{"compound": "BaGd2S4", "space_group": "Pnma", "system": "at 300 K", "method": "r2SCAN+rVV10", "phonon thermal conductivity (κph) [W/m·K]": 3.2, "isotopically pure lattice thermal conductivity [W/m·K]": 3.3, "lattice thermal conductivity at a grain size of 100 nm [W/m·K]": 2.1, "lattice thermal diffusivity αL [mm²/s]": 2.2, "volumetric heat capacity at constant volume [MJ/(m³ K)]": 1.49, "anharmonic linewidth/frequency (heat-capacity-weighted, %)": 1.8}